Mg4CuSe5 (Immm) was studied in PBEsol+DMFT, where its Sommerfeld coefficient γ equals 7.45 mJ/(mol K²).

Ca2NiCuN (P4/mmm) was studied in r²SCAN, where its E_hull equals 111 meV per atom, its cohesive energy of the solid equals 3.94 eV/atom, its density of states at the Fermi level equals 0.38 per eV per atom, its Sommerfeld constant without mass enhancement equals 4.40 mJ/(mol K²) and its D_calc equals 4.13 g/cm^3.

cubic spinel cadmium indium oxide (CdIn2O4) was studied in r²SCAN, where its constant-volume heat capacity at 50 K equals 28.0 J/(mol K), its constant-volume heat capacity at 100 K equals 63.0 J/(mol K), its constant-volume heat capacity at 200 K equals 115.5 J/(mol K), its constant-volume heat capacity at 298 K equals 141.4 J/(mol K), its constant-volume heat capacity at 600 K equals 165.2 J/(mol K) and its constant-volume heat capacity at 1000 K equals 170.8 J/(mol K).

Au2NiIn (I4/mmm) was studied in PBEsol+DMFT, where its Sommerfeld coefficient γ equals 6.448 mJ/(mol K²).

Within r²SCAN, CaIrF6 (R-3) is found to have a constant-volume heat capacity at 50 K of 43.2 J/(mol K), a constant-volume heat capacity at 100 K of 90.4 J/(mol K), a constant-volume heat capacity at 200 K of 145.6 J/(mol K), a constant-volume heat capacity at 298 K of 168.8 J/(mol K), a constant-volume heat capacity at 600 K of 190.4 J/(mol K) and a constant-volume heat capacity at 1000 K of 196.0 J/(mol K).

Within PBEsol+DMFT, La2Rh2B2CN (P4mm) (1/1 superlattice) is found to have a Sommerfeld coefficient γ of 4.760 mJ/(mol K²).

Mn2Rh3Ge (Cmmm) was studied in r²SCAN, where its E_hull equals 21 meV per atom, its cohesive energy of the solid equals 5.00 eV/atom, its density of states at the Fermi level equals 0.22 per eV per atom, its Sommerfeld constant without mass enhancement equals 3.18 mJ/(mol K²) and its D_calc equals 9.77 g/cm^3.

Within r²SCAN+U, CoAl4B2O10 (P2_1/c) is found to have a phonon contribution to the entropy (T = 50 K) of 2 J/(mol K), a phonon contribution to the entropy (T = 100 K) of 20 J/(mol K), a phonon contribution to the entropy (T = 200 K) of 94 J/(mol K), a phonon contribution to the entropy (T = 298 K) of 177 J/(mol K), a phonon contribution to the entropy (T = 600 K) of 396 J/(mol K) and a phonon contribution to the entropy (T = 1000 K) of 593 J/(mol K).

Within r²SCAN, TiTe4 (P4/mcc) is found to have a softest optical mode frequency at q = 0 (negative if unstable) of 58.57 1/cm, an orientation-averaged linear thermal expansion coefficient αL(300 K) of 15.30 ppm/°C, a thermodynamic Grüneisen parameter γth at 300 K of 1.024, a Cp(300 K) of 123.40 J/(mol K) and an absolute entropy at 298.15 K of 210.05 J/(mol K).

Within r²SCAN+U, Y3Fe2Al3O12 (Ia-3d) is found to have a constant-volume heat capacity at 50 K of 30 J/(mol K), a constant-volume heat capacity at 100 K of 120 J/(mol K), a constant-volume heat capacity at 200 K of 276 J/(mol K), a constant-volume heat capacity at 298 K of 362 J/(mol K), a constant-volume heat capacity at 600 K of 456 J/(mol K) and a constant-volume heat capacity at 1000 K of 482 J/(mol K).

Within r²SCAN+rVV10, glassy 59SiO2·20.5Al2O3·20.5MgO (remark: a learned potential made the glass) is found to have a phonon contribution to the entropy at 300 K of 1.71 k_B per atom and a zero-point energy per atom of 96.2 meV per atom.

Within PBEsol+DMFT, SrCo3 (R-3m) (in the SrCu3 lattice) is found to have a Sommerfeld coefficient γ of 119.52 mJ/(mol K²).

Within PBEsol+DMFT, WNi2 (Immm) (under biaxial strain of -2% in the (001) plane) is found to have a Sommerfeld coefficient γ of 4.329 mJ/(mol K²).

Within r²SCAN, Sc2FeGa8 (P4/mmm) is found to have an E_hull of 3 meV per atom, a cohesive energy of the solid of 3.63 eV/atom, a density of states at the Fermi level of 0.30 per eV per atom, a Sommerfeld constant without mass enhancement of 7.8 mJ/(mol K²) and a D_calc of 6.48 g/cm^3.

Within r²SCAN, YCoGe2 (Cmcm) is found to have an E_hull of 2 meV per atom, a cohesive energy of the solid of 4.76 eV/atom, a density of states at the Fermi level of 0.43 per eV per atom, a Sommerfeld constant without mass enhancement of 4.04 mJ/(mol K²) and a D_calc of 6.95 g/cm^3.

Within r²SCAN, RuRhPt2 (P4/mmm) is found to have a softest optical mode frequency at q = 0 (negative if unstable) of 126.3 1/cm, an orientation-averaged linear thermal expansion coefficient αL(300 K) of 8.468 ppm/°C, a thermodynamic Grüneisen parameter γth at 300 K of 2.597, a Cp(300 K) of 101.56 J/(mol K) and an absolute entropy at 298.15 K of 144.72 J/(mol K).

Within r²SCAN, Ca2Mg4Zn3 (C2/m) is found to have an E_hull of 101 meV per atom, a cohesive energy of the solid of 1.80 eV/atom, a density of states at the Fermi level of 0.38 per eV per atom, a Sommerfeld constant without mass enhancement of 8.01 mJ/(mol K²) and a D_calc of 2.99 g/cm^3.

Tl3V5O14 (P31m) was studied in r²SCAN, where its phonon contribution to the entropy (T = 50 K) equals 110 J/(mol K), its phonon contribution to the entropy (T = 100 K) equals 231 J/(mol K), its phonon contribution to the entropy (T = 200 K) equals 427 J/(mol K), its phonon contribution to the entropy (T = 298 K) equals 581 J/(mol K), its phonon contribution to the entropy (T = 600 K) equals 904 J/(mol K) and its phonon contribution to the entropy (T = 1000 K) equals 1168 J/(mol K).

Mg2Ga9Al (P4/mmm) was studied in r²SCAN, where its E_hull equals 95 meV per atom, its cohesive energy of the solid equals 2.70 eV/atom, its density of states at the Fermi level equals 0.34 per eV per atom, its Sommerfeld constant without mass enhancement equals 9.7 mJ/(mol K²) and its D_calc equals 5.52 g/cm^3.

Within r²SCAN+rVV10, La3AlCrSe7 (P1) is found to have a constant-volume heat capacity at 50 K of 115 J/(mol K), a constant-volume heat capacity at 100 K of 211 J/(mol K), a constant-volume heat capacity at 200 K of 269 J/(mol K), a constant-volume heat capacity at 298 K of 284 J/(mol K), a constant-volume heat capacity at 600 K of 295 J/(mol K) and a constant-volume heat capacity at 1000 K of 298 J/(mol K).

Within r²SCAN, SrMg4 (I4/m) is found to have an E_hull of 85 meV per atom, a cohesive energy of the solid of 1.72 eV/atom, a density of states at the Fermi level of 0.42 per eV per atom, a Sommerfeld constant without mass enhancement of 4.95 mJ/(mol K²) and a D_calc of 2.19 g/cm^3.

Within r²SCAN+rVV10, RbBi3S5 (Pnma) is found to have a constant-volume heat capacity at 50 K of 93.6 J/(mol K), a constant-volume heat capacity at 100 K of 158.4 J/(mol K), a constant-volume heat capacity at 200 K of 202.5 J/(mol K), a constant-volume heat capacity at 298 K of 214.2 J/(mol K), a constant-volume heat capacity at 600 K of 221.4 J/(mol K) and a constant-volume heat capacity at 1000 K of 223.2 J/(mol K).

Fe6C3N2 (R-3m) (under an applied pressure of 6 GPa) was studied in PBEsol+DMFT, where its Sommerfeld coefficient γ equals 32.95 mJ/(mol K²).

Within r²SCAN, YMnFeP2 (I-4m2) is found to have an E_hull of 176 meV per atom, a cohesive energy of the solid of 4.65 eV/atom, a density of states at the Fermi level of 0.31 per eV per atom, a Sommerfeld constant without mass enhancement of 3.70 mJ/(mol K²) and a D_calc of 5.85 g/cm^3.

Within r²SCAN, CaCuAuGa2 (I-4m2) is found to have an E_hull of 77 meV per atom, a cohesive energy of the solid of 3.46 eV/atom, a density of states at the Fermi level of 0.42 per eV per atom, a Sommerfeld constant without mass enhancement of 4.95 mJ/(mol K²), a D_calc of 7.70 g/cm^3 and a SOC-corrected formation energy of -0.460 eV/atom.

Within PBEsol+DMFT, Tb2Ni2Sn (P4/mbm) is found to have a Sommerfeld coefficient γ of 8.000 mJ/(mol K²).

Within PBEsol+DMFT, Co4Cu (R-3m) is found to have a Sommerfeld coefficient γ of 52.60 mJ/(mol K²).

Within PBEsol+DMFT, CrB4 (Pnnm) is found to have a Sommerfeld coefficient γ of 1.290 mJ/(mol K²).

Sc2VON2 (P-3m1) was studied in harmonic phonons (r²SCAN, with PBEsol+U's Born charges), where its isochoric heat capacity at 298 K from r2SCAN harmonic lattice dynamics equals 111.6 J/(mol K).

Rb2AgCl3 (Pnma) was studied in r²SCAN+rVV10, where its phonon contribution to the entropy (T = 50 K) equals 54.0 J/(mol K), its phonon contribution to the entropy (T = 100 K) equals 124.2 J/(mol K), its phonon contribution to the entropy (T = 200 K) equals 216.0 J/(mol K), its phonon contribution to the entropy (T = 298 K) equals 273.0 J/(mol K), its phonon contribution to the entropy (T = 600 K) equals 376.2 J/(mol K) and its phonon contribution to the entropy (T = 1000 K) equals 452.4 J/(mol K).

LaV2Ir2 (I4/mmm) was studied in r²SCAN, where its E_hull equals 67 meV per atom, its cohesive energy of the solid equals 6.11 eV/atom, its density of states at the Fermi level equals 0.60 per eV per atom, its Sommerfeld constant without mass enhancement equals 7.10 mJ/(mol K²), its D_calc equals 10.95 g/cm^3 and its SOC-corrected formation energy equals -0.605 eV/atom.

Ti3Pt2NiGa3 (P-62m) was studied in PBEsol+DMFT (remark: doubtful: the k-mesh, or the interpolation on it, may be too coarse), where its Sommerfeld coefficient γ equals 17.847 mJ/(mol K²).